Task: estimate the HSE06+SOC result for Ag9GaS6 (No. 1).
Answer: intrinsic conductivity per unit relaxation time (σ/τ) at T = 600 K 0.0011 ×10¹⁸ per Ω m s and intrinsic conductivity per unit relaxation time (σ/τ) at T = 900 K 0.035 ×10¹⁸ per Ω m s

Q: What does r2SCAN+SOC give for ordered AgTe0.5SeS0.5 (No. 9) (remark: The undoped crystal's own electrons and holes change the coefficient by 10 μV/K or more up to 10¹⁸ per cm³ at 600 K and up to 10¹⁹ at 900 K, and the second set's often at heavier doping and lower temperature too. Those values hang on the gap, and on giving electrons and holes the same relaxation time. r2SCAN usually makes a gap too narrow. HSE06 gives these bands a gap of 1.24 eV)?
A: The undoped electrical conductivity over relaxation time along the best-conducting direction at 600 K is 0.0080 ×10¹⁸ per Ω m s, the undoped electrical conductivity over relaxation time along the best-conducting direction at 900 K is 0.16 ×10¹⁸ per Ω m s, the undoped σ/τ along the second-best conducting axis at 600 K is 0.0062 ×10¹⁸ per Ω m s, the undoped σ/τ along the second-best conducting axis at 900 K is 0.13 ×10¹⁸ per Ω m s, the undoped conductivity-to-relaxation-time ratio in the third most conductive principal direction at 600 K is 0.0029 ×10¹⁸ per Ω m s and the undoped conductivity-to-relaxation-time ratio in the third most conductive principal direction at 900 K is 0.065 ×10¹⁸ per Ω m s.

Task: estimate the r2SCAN+SOC result for chalcopyrite lithium indium ditelluride.
Answer: intrinsic conductivity per unit relaxation time (σ/τ) at T = 900 K 0.00011 ×10¹⁸ per Ω m s

Task: estimate the HSE06+SOC result for ordered YAgTe0.5Se1.5 (No. 8).
Answer: intrinsic conductivity per unit relaxation time (σ/τ) at T = 900 K 0.00040 ×10¹⁸ per Ω m s

Q: What does r2SCAN+SOC give for As2Te2S (No. 2) (remark: The undoped crystal's own electrons and holes change the coefficient by 10 μV/K or more up to 10¹⁹ per cm³ at 600 K and up to 10²⁰ at 900 K, and the second set's often at heavier doping and lower temperature too. Those values, of which some even have their sign reversed, hang on the gap, and on giving electrons and holes the same relaxation time. r2SCAN usually makes a gap too narrow. HSE06 gives these bands a gap of 0.74 eV)?
A: The undoped electrical conductivity over relaxation time along the best-conducting direction at 300 K is 0.0012 ×10¹⁸ per Ω m s, the undoped electrical conductivity over relaxation time along the best-conducting direction at 600 K is 0.26 ×10¹⁸ per Ω m s, the undoped electrical conductivity over relaxation time along the best-conducting direction at 900 K is 2.1 ×10¹⁸ per Ω m s, the undoped σ/τ along the second-best conducting axis at 300 K is 0.00048 ×10¹⁸ per Ω m s, the undoped σ/τ along the second-best conducting axis at 600 K is 0.076 ×10¹⁸ per Ω m s and the undoped σ/τ along the second-best conducting axis at 900 K is 0.46 ×10¹⁸ per Ω m s.

Task: estimate the r2SCAN+SOC result for ZrTi2Pt4Sb4 (I-42m) (remark: The undoped crystal's own electrons and holes change the coefficient by 10 μV/K or more up to 10¹⁹ per cm³ at 900 K, and the second set's often at heavier doping and lower temperature too. Those values hang on the gap, and on giving electrons and holes the same relaxation time. HSE06 gives these bands a gap of 1.40 eV).
Answer: conductivity-to-relaxation-time ratio (undoped, a direction, 600 K) 0.00074 ×10¹⁸ per Ω m s, conductivity-to-relaxation-time ratio (undoped, a direction, 900 K) 0.028 ×10¹⁸ per Ω m s, c-axis electrical conductivity per relaxation time σ/τ of the undoped material at 600 K 0.0014 ×10¹⁸ per Ω m s and c-axis electrical conductivity per relaxation time σ/τ of the undoped material at 900 K 0.049 ×10¹⁸ per Ω m s

Task: estimate the HSE06+SOC result for SrIr2B2 (No. 70).
Answer: c-axis electrical conductivity per relaxation time σ/τ of the undoped material at 300 K 51 ×10¹⁸ per Ω m s, c-axis electrical conductivity per relaxation time σ/τ of the undoped material at 600 K 54 ×10¹⁸ per Ω m s and c-axis electrical conductivity per relaxation time σ/τ of the undoped material at 900 K 60 ×10¹⁸ per Ω m s

Task: estimate the HSE06+SOC result for CaLaON (No. 123).
Answer: intrinsic conductivity per unit relaxation time (σ/τ) at T = 600 K 0.00068 ×10¹⁸ per Ω m s and intrinsic conductivity per unit relaxation time (σ/τ) at T = 900 K 0.024 ×10¹⁸ per Ω m s

Task: estimate the HSE06+SOC result for Ba2Bi2S5 (C2/m).
Answer: undoped electrical conductivity over relaxation time along the best-conducting direction at 600 K 5.6e-05 ×10¹⁸ per Ω m s, undoped electrical conductivity over relaxation time along the best-conducting direction at 900 K 0.0072 ×10¹⁸ per Ω m s, undoped σ/τ along the second-best conducting axis at 600 K 5.4e-05 ×10¹⁸ per Ω m s, undoped σ/τ along the second-best conducting axis at 900 K 0.0060 ×10¹⁸ per Ω m s, undoped conductivity-to-relaxation-time ratio in the third most conductive principal direction at 600 K 8.4e-06 ×10¹⁸ per Ω m s and undoped conductivity-to-relaxation-time ratio in the third most conductive principal direction at 900 K 0.0012 ×10¹⁸ per Ω m s

Task: estimate the HSE06+SOC result for K2SrCdSb2 (Pmc21).
Answer: conductivity-to-relaxation-time ratio (undoped, a direction, 600 K) 0.0032 ×10¹⁸ per Ω m s, conductivity-to-relaxation-time ratio (undoped, a direction, 900 K) 0.066 ×10¹⁸ per Ω m s, ratio of b-axis electrical conductivity to relaxation time at 600 K without doping 0.0013 ×10¹⁸ per Ω m s, ratio of b-axis electrical conductivity to relaxation time at 900 K without doping 0.024 ×10¹⁸ per Ω m s, c-axis electrical conductivity per relaxation time σ/τ of the undoped material at 600 K 0.0024 ×10¹⁸ per Ω m s and c-axis electrical conductivity per relaxation time σ/τ of the undoped material at 900 K 0.043 ×10¹⁸ per Ω m s

Q: What does r2SCAN+SOC give for CaCu2O4 (No. 88) (remark: The undoped crystal's own electrons and holes change the coefficient by 10 μV/K or more up to 10¹⁸ per cm³ at 600 K and up to 10¹⁹ at 900 K, and the second set's often at heavier doping and lower temperature too. Those values, of which some even have their sign reversed, hang on the gap, and on giving electrons and holes the same relaxation time. r2SCAN usually makes a gap too narrow; The holes are so heavy that they may hop rather than move in bands, which the calculation assumes)?
A: The conductivity-to-relaxation-time ratio (undoped, a direction, 600 K) is 0.0016 ×10¹⁸ per Ω m s, the conductivity-to-relaxation-time ratio (undoped, a direction, 900 K) is 0.050 ×10¹⁸ per Ω m s, the c-axis electrical conductivity per relaxation time σ/τ of the undoped material at 600 K is 0.00084 ×10¹⁸ per Ω m s and the c-axis electrical conductivity per relaxation time σ/τ of the undoped material at 900 K is 0.032 ×10¹⁸ per Ω m s.

Task: estimate the r2SCAN+SOC result for Ag2GeTeO6 (R3) (remark: The undoped crystal's own electrons and holes change the coefficient by 10 μV/K or more up to 10¹⁸ per cm³ at 600 K and up to 10¹⁹ at 900 K, and the second set's often at heavier doping and lower temperature too. Those values, of which some even have their sign reversed, hang on the gap, and on giving electrons and holes the same relaxation time. r2SCAN usually makes a gap too narrow. HSE06 gives these bands a gap of 1.97 eV).
Answer: intrinsic conductivity per unit relaxation time (σ/τ) at T = 600 K 0.0059 ×10¹⁸ per Ω m s and intrinsic conductivity per unit relaxation time (σ/τ) at T = 900 K 0.14 ×10¹⁸ per Ω m s

Q: What does r2SCAN+SOC give for ordered W0.75Mo0.25SeS (No. 156) (remark: The undoped crystal's own electrons and holes change the coefficient by 10 μV/K or more up to 10¹⁹ per cm³ at 900 K, and the second set's often at heavier doping and lower temperature too. Those values hang on the gap, and on giving electrons and holes the same relaxation time. r2SCAN usually makes a gap too narrow. HSE06 gives these bands a gap of 0.95 eV)?
A: The conductivity-to-relaxation-time ratio (undoped, a direction, 600 K) is 0.0076 ×10¹⁸ per Ω m s and the conductivity-to-relaxation-time ratio (undoped, a direction, 900 K) is 0.13 ×10¹⁸ per Ω m s.

Task: estimate the HSE06+SOC result for Na2AgSb (No. 63).
Answer: conductivity-to-relaxation-time ratio (undoped, a direction, 600 K) 0.00024 ×10¹⁸ per Ω m s, conductivity-to-relaxation-time ratio (undoped, a direction, 900 K) 0.011 ×10¹⁸ per Ω m s, ratio of b-axis electrical conductivity to relaxation time at 600 K without doping 0.00022 ×10¹⁸ per Ω m s, ratio of b-axis electrical conductivity to relaxation time at 900 K without doping 0.014 ×10¹⁸ per Ω m s, c-axis electrical conductivity per relaxation time σ/τ of the undoped material at 600 K 0.00044 ×10¹⁸ per Ω m s and c-axis electrical conductivity per relaxation time σ/τ of the undoped material at 900 K 0.026 ×10¹⁸ per Ω m s

Task: estimate the HSE06+SOC result for LuB2C2 (No. 127).
Answer: intrinsic conductivity per unit relaxation time (σ/τ) at T = 300 K 630 ×10¹⁸ per Ω m s, intrinsic conductivity per unit relaxation time (σ/τ) at T = 600 K 630 ×10¹⁸ per Ω m s and intrinsic conductivity per unit relaxation time (σ/τ) at T = 900 K 630 ×10¹⁸ per Ω m s

Q: What does HSE06+SOC give for PtSe (No. 131)?
A: The conductivity-to-relaxation-time ratio (undoped, a direction, 600 K) is 0.00018 ×10¹⁸ per Ω m s, the conductivity-to-relaxation-time ratio (undoped, a direction, 900 K) is 0.012 ×10¹⁸ per Ω m s, the c-axis electrical conductivity per relaxation time σ/τ of the undoped material at 600 K is 0.00042 ×10¹⁸ per Ω m s and the c-axis electrical conductivity per relaxation time σ/τ of the undoped material at 900 K is 0.025 ×10¹⁸ per Ω m s.

Task: estimate the HSE06+SOC result for ordered BeGeAs0.5P1.5 (No. 5).
Answer: undoped electrical conductivity over relaxation time along the best-conducting direction at 900 K 0.0012 ×10¹⁸ per Ω m s, undoped σ/τ along the second-best conducting axis at 900 K 0.0010 ×10¹⁸ per Ω m s and undoped conductivity-to-relaxation-time ratio in the third most conductive principal direction at 900 K 0.00065 ×10¹⁸ per Ω m s

Task: estimate the HSE06+SOC result for LiSi (lithium monosilicide) (No. 88).
Answer: conductivity-to-relaxation-time ratio (undoped, a direction, 300 K) 0.021 ×10¹⁸ per Ω m s, conductivity-to-relaxation-time ratio (undoped, a direction, 600 K) 0.60 ×10¹⁸ per Ω m s, conductivity-to-relaxation-time ratio (undoped, a direction, 900 K) 2.6 ×10¹⁸ per Ω m s, c-axis electrical conductivity per relaxation time σ/τ of the undoped material at 300 K 0.016 ×10¹⁸ per Ω m s, c-axis electrical conductivity per relaxation time σ/τ of the undoped material at 600 K 0.47 ×10¹⁸ per Ω m s and c-axis electrical conductivity per relaxation time σ/τ of the undoped material at 900 K 2.3 ×10¹⁸ per Ω m s

Q: What does r2SCAN+SOC give for As (Cmce) (remark: The undoped crystal's own electrons and holes change the coefficient by 10 μV/K or more up to 10¹⁹ per cm³ at 300 K, up to 10¹⁹ at 600 K and up to 10²⁰ at 900 K, and the second set's often at heavier doping and lower temperature too. Those values, of which some even have their sign reversed, hang on the gap, and on giving electrons and holes the same relaxation time. r2SCAN usually makes a gap too narrow. HSE06 gives these bands a gap of 0.28 eV)?
A: The conductivity-to-relaxation-time ratio (undoped, a direction, 300 K) is 0.078 ×10¹⁸ per Ω m s, the conductivity-to-relaxation-time ratio (undoped, a direction, 600 K) is 0.40 ×10¹⁸ per Ω m s, the conductivity-to-relaxation-time ratio (undoped, a direction, 900 K) is 1.2 ×10¹⁸ per Ω m s, the ratio of b-axis electrical conductivity to relaxation time at 300 K without doping is 0.55 ×10¹⁸ per Ω m s, the ratio of b-axis electrical conductivity to relaxation time at 600 K without doping is 2.4 ×10¹⁸ per Ω m s and the ratio of b-axis electrical conductivity to relaxation time at 900 K without doping is 5.3 ×10¹⁸ per Ω m s.

Q: What does HSE06+SOC give for Ba2SiP2 (P21/c)?
A: The intrinsic conductivity per unit relaxation time (σ/τ) at T = 600 K is 0.0019 ×10¹⁸ per Ω m s and the intrinsic conductivity per unit relaxation time (σ/τ) at T = 900 K is 0.048 ×10¹⁸ per Ω m s.

Task: estimate the r2SCAN+SOC result for InCl (Cmcm).
Answer: intrinsic conductivity per unit relaxation time (σ/τ) at T = 600 K 0.00010 ×10¹⁸ per Ω m s and intrinsic conductivity per unit relaxation time (σ/τ) at T = 900 K 0.0077 ×10¹⁸ per Ω m s

Q: What does r2SCAN+SOC give for CaAg4F6 (No. 1) (remark: The undoped crystal's own electrons and holes change the coefficient by 10 μV/K or more up to 10¹⁸ per cm³ at 600 K and up to 10¹⁹ at 900 K, and the second set's often at heavier doping and lower temperature too. Those values, of which some even have their sign reversed, hang on the gap, and on giving electrons and holes the same relaxation time. r2SCAN usually makes a gap too narrow. HSE06 gives these bands a gap of 2.35 eV; The holes are so heavy that they may hop rather than move in bands, which the calculation assumes)?
A: The undoped electrical conductivity over relaxation time along the best-conducting direction at 600 K is 0.00077 ×10¹⁸ per Ω m s, the undoped electrical conductivity over relaxation time along the best-conducting direction at 900 K is 0.037 ×10¹⁸ per Ω m s, the undoped σ/τ along the second-best conducting axis at 600 K is 0.00073 ×10¹⁸ per Ω m s, the undoped σ/τ along the second-best conducting axis at 900 K is 0.035 ×10¹⁸ per Ω m s, the undoped conductivity-to-relaxation-time ratio in the third most conductive principal direction at 600 K is 0.00059 ×10¹⁸ per Ω m s and the undoped conductivity-to-relaxation-time ratio in the third most conductive principal direction at 900 K is 0.028 ×10¹⁸ per Ω m s.

Q: What does HSE06+SOC give for YbMg2Sb2 (No. 164)?
A: The intrinsic conductivity per unit relaxation time (σ/τ) at T = 600 K is 0.0088 ×10¹⁸ per Ω m s and the intrinsic conductivity per unit relaxation time (σ/τ) at T = 900 K is 0.17 ×10¹⁸ per Ω m s.

Task: estimate the r2SCAN+SOC result for TlTbTe2 (No. 166) (remark: The undoped crystal's own electrons and holes change the coefficient by 10 μV/K or more up to 10¹⁸ per cm³ at 900 K, and the second set's often at heavier doping and lower temperature too. Those values hang on the gap, and on giving electrons and holes the same relaxation time. r2SCAN usually makes a gap too narrow. In the DFT code and without spin-orbit coupling, HSE06 gives these bands a gap of 0.94 eV).
Answer: intrinsic conductivity per unit relaxation time (σ/τ) at T = 600 K 0.016 ×10¹⁸ per Ω m s and intrinsic conductivity per unit relaxation time (σ/τ) at T = 900 K 0.21 ×10¹⁸ per Ω m s

Task: estimate the HSE06+SOC result for CuNbO3 (No. 14).
Answer: intrinsic conductivity per unit relaxation time (σ/τ) at T = 900 K 0.00021 ×10¹⁸ per Ω m s

Task: estimate the r2SCAN+SOC result for Ga3PTe3 (No. 8) (remark: The undoped crystal's own electrons and holes change the coefficient by 10 μV/K or more up to 10¹⁹ per cm³ at 300 K, up to 10²⁰ at 600 K and up to 10²⁰ at 900 K, and the second set's often at heavier doping and lower temperature too. Those values, of which some even have their sign reversed, hang on the gap, and on giving electrons and holes the same relaxation time. r2SCAN usually makes a gap too narrow. HSE06 gives these bands a gap of 0.38 eV).
Answer: intrinsic conductivity per unit relaxation time (σ/τ) at T = 300 K 0.48 ×10¹⁸ per Ω m s, intrinsic conductivity per unit relaxation time (σ/τ) at T = 600 K 2.4 ×10¹⁸ per Ω m s and intrinsic conductivity per unit relaxation time (σ/τ) at T = 900 K 5.9 ×10¹⁸ per Ω m s

Task: estimate the r2SCAN+SOC result for Cs7Au5O2 (No. 71) (remark: The undoped crystal's own electrons and holes change the coefficient by 10 μV/K or more up to 10¹⁹ per cm³ at 900 K, and the second set's often at heavier doping and lower temperature too. Those values, of which some even have their sign reversed, hang on the gap, and on giving electrons and holes the same relaxation time. r2SCAN usually makes a gap too narrow. HSE06 gives these bands a gap of 1.71 eV).
Answer: intrinsic conductivity per unit relaxation time (σ/τ) at T = 600 K 0.00084 ×10¹⁸ per Ω m s and intrinsic conductivity per unit relaxation time (σ/τ) at T = 900 K 0.030 ×10¹⁸ per Ω m s

Task: estimate the HSE06+SOC result for luzonite Ga3AlAs4 (P-43m).
Answer: intrinsic conductivity per unit relaxation time (σ/τ) at T = 900 K 0.00032 ×10¹⁸ per Ω m s

Q: What does r2SCAN+SOC give for As2SeS2 (R-3m) (remark: The undoped crystal's own electrons and holes change the coefficient by 10 μV/K or more up to 10¹⁹ per cm³ at 900 K, and the second set's often at heavier doping and lower temperature too. Those values hang on the gap, and on giving electrons and holes the same relaxation time. r2SCAN usually makes a gap too narrow. HSE06 gives these bands a gap of 1.16 eV)?
A: The intrinsic conductivity per unit relaxation time (σ/τ) at T = 600 K is 0.0042 ×10¹⁸ per Ω m s and the intrinsic conductivity per unit relaxation time (σ/τ) at T = 900 K is 0.12 ×10¹⁸ per Ω m s.

Task: estimate the HSE06+SOC result for ThAgPO (No. 129).
Answer: intrinsic conductivity per unit relaxation time (σ/τ) at T = 300 K 0.0026 ×10¹⁸ per Ω m s, intrinsic conductivity per unit relaxation time (σ/τ) at T = 600 K 0.13 ×10¹⁸ per Ω m s and intrinsic conductivity per unit relaxation time (σ/τ) at T = 900 K 0.58 ×10¹⁸ per Ω m s

Task: estimate the HSE06+SOC result for TaIrSi (No. 62).
Answer: conductivity-to-relaxation-time ratio (undoped, a direction, 300 K) 62 ×10¹⁸ per Ω m s, conductivity-to-relaxation-time ratio (undoped, a direction, 600 K) 61 ×10¹⁸ per Ω m s, conductivity-to-relaxation-time ratio (undoped, a direction, 900 K) 61 ×10¹⁸ per Ω m s, ratio of b-axis electrical conductivity to relaxation time at 300 K without doping 85 ×10¹⁸ per Ω m s, ratio of b-axis electrical conductivity to relaxation time at 600 K without doping 88 ×10¹⁸ per Ω m s and ratio of b-axis electrical conductivity to relaxation time at 900 K without doping 93 ×10¹⁸ per Ω m s

Q: What does r2SCAN+SOC give for RhSi3P3 (No. 4)?
A: The undoped electrical conductivity over relaxation time along the best-conducting direction at 900 K is 0.0049 ×10¹⁸ per Ω m s, the undoped σ/τ along the second-best conducting axis at 900 K is 0.0022 ×10¹⁸ per Ω m s and the undoped conductivity-to-relaxation-time ratio in the third most conductive principal direction at 900 K is 0.00091 ×10¹⁸ per Ω m s.